Simulation summary

Crystal; Space group; Functional; Enthalpy of formation [eV per atom]
KAgCuCl5; C2/c; r2SCAN+U+rVV10; -1.00
CaCuNiTe3; P3m1; r2SCAN; -0.53